PET-OMAD-S (machine-learned potential) gives LaGa2 (space group P6/mmm) a unit-cell volume of 68.94 Å³, a number of formula units Z of 1 and a volume per atom of 22.98 Å³.